InLa3O6 (Cmc21) by DFT-r2SCAN => unit-cell volume (40 atoms) 657.6 Å³, volume per atom 16.44 Å³
Ru3Nb3Te8 (R3) by r2SCAN+rVV10 => unit cell volume (hexagonal axes, 42 atoms) 1089 Å³